DFT results

## CoGa2 intermetallic (space group P4/mmm)
r²SCAN results
Raman scattering efficiency S of the strongest mode: 0 ×10⁻⁹ per cm per sr
Raman scattering efficiency integrated over the whole spectrum: 0 ×10⁻⁹ per cm per sr